Calculated properties

Calculations on thorium oxycarbonate (ThO(CO3)) (Pmm2) with r2SCAN+rVV10 yield a magnetic moment per atom of 0.00 μB per atom.

With DFT (r2SCAN), we obtain for Rh5Cu2Ga3 (R-3m) a magnetic moment per atom of 0.00 μB per atom.

With DFT (r2SCAN), we obtain for Sr3CrN4 (Pbca) a magnetic moment per atom of 0.00 μB per atom.

With DFT (r2SCAN), we obtain for RbNi3O6 (C2/m) (remark: the magnetic order is undecided) a magnetic moment per atom of 0.00 μB per atom.

Calculations on IrO(OH) (R3m) with DFT (r2SCAN) yield a magnetic moment per atom of 0.00 μB per atom.

With DFT (r2SCAN), we obtain for Ba8Ni (I-4m2) a magnetic moment per atom of 0.05 μB per atom.

With HSEsol, we obtain for Cs2PbO3 (Cmcm) a magnetic moment per atom of 0.00 μB per atom.

Calculations on Fe3Pd2CuSb3 (Cmme) with DFT (r2SCAN) yield a magnetic moment per atom of 0.93 μB per atom.

Calculations on MnCoGa (P-3m1) with DFT (r2SCAN) yield a magnetic moment per atom of 0.00 μB per atom.

With r2SCAN+rVV10, we obtain for yttrium platinum antimonide (YPtSb) (F-43m) a magnetic moment per atom of 0.00 μB per atom.

Calculations on Lu2MoO6 (I-42m) with DFT (r2SCAN) yield a magnetic moment per atom of 0.00 μB per atom.

With DFT (r2SCAN), we obtain for K2AlBiH2 (Imm2) a magnetic moment per atom of 0.00 μB per atom.

With r2SCAN+U, we obtain for LiMnVO5 (P-6) a magnetic moment per atom of 0.00 μB per atom.

With DFT (LDA), we obtain for Ba5Ga (P4/mmm) a magnetic moment per atom of 0.00 μB per atom.

Calculations on Mn3Fe3GeAs2 (P-62m) with DFT (r2SCAN) yield a magnetic moment per atom of 0.00 μB per atom.

Calculations on BaMg2As2 (I4/mmm) with DFT (PBE) yield a magnetic moment per atom of 0.00 μB per atom.